When orthorhombic TiAu3 (space group Pmmn) is calculated with DFT-r2SCAN, the shear modulus G is 52.5 GPa, the Young modulus is 142 GPa, the Poisson ratio (ν) is 0.35, the D_calc is 15.7 g/cc, the bulk modulus B is 160 GPa and the universal anisotropy factor A_U is 0.33.
When orthorhombic Sr2MgAsP (space group Cmc2_1) is calculated with r2SCAN+rVV10, the shear modulus G is 30.4 GPa, the Young modulus is 75.0 GPa, the Poisson ratio (ν) is 0.23, the D_calc is 3.68 g/cc, the bulk modulus B is 46.4 GPa and the universal anisotropy factor A_U is 0.29.
We ran DFT-r2SCAN on C15 CaIr2 (space group Fd-3m) and found that its shear modulus G is 73 GPa and its Young modulus is 193 GPa.
When monoclinic Sc3Cu4Ga2 (space group C2/m) is calculated with DFT-r2SCAN, the shear modulus G is 52.4 GPa, the Young modulus is 134 GPa, the Poisson ratio (ν) is 0.28, the D_calc is 6.07 g/cc, the bulk modulus B is 99.2 GPa and the universal anisotropy factor A_U is 0.28.
When orthorhombic Y4O4S3 (space group Amm2) is calculated with DFT-r2SCAN, the shear modulus G is 49.5 GPa, the Young modulus is 128 GPa, the Poisson ratio (ν) is 0.29, the D_calc is 4.61 g/cc, the bulk modulus B is 101 GPa and the universal anisotropy factor A_U is 1.0.
We ran DFT-r2SCAN on tetragonal SrScPt (space group P4/nmm) and found that its shear modulus G is 13.1 GPa, its Young modulus is 35.6 GPa, its Poisson ratio (ν) is 0.36, its D_calc is 6.69 g/cc, its bulk modulus B is 38.4 GPa and its universal anisotropy factor A_U is 0.79.
When monoclinic HfTi2O6 (space group C2/m) is calculated with DFT-r2SCAN, the shear modulus G is 78 GPa and the Young modulus is 203 GPa.
When orthorhombic MgAlTaWN4 (space group Pmn2_1) is calculated with DFT-r2SCAN, the shear modulus G is 234 GPa and the Young modulus is 556 GPa.
When hexagonal Ba4RhCu2Zn (space group P-6m2) is calculated with r2SCAN+rVV10, the shear modulus G is 5.4 GPa, the Young modulus is 14.9 GPa, the Poisson ratio (ν) is 0.37, the D_calc is 4.93 g/cc, the bulk modulus B is 17.9 GPa and the universal anisotropy factor A_U is 6.5.
We ran r2SCAN+rVV10 on monoclinic Sc5GeTe5 (space group C2/m) and found that its shear modulus G is 40 GPa and its Young modulus is 99 GPa.
When CrMn6GaN2 (space group P4/mmm) is calculated with DFT-r2SCAN, the shear modulus G is 80.7 GPa, the Young modulus is 199 GPa, the Poisson ratio (ν) is 0.23, the D_calc is 6.33 g/cc, the bulk modulus B is 123 GPa and the universal anisotropy factor A_U is 0.10.
We ran DFT-r2SCAN on TiMo8 (space group C2/m) and found that its shear modulus G is 111 GPa, its Young modulus is 290 GPa, its Poisson ratio (ν) is 0.31, its D_calc is 9.63 g/cc, its bulk modulus B is 254 GPa and its universal anisotropy factor A_U is 0.31.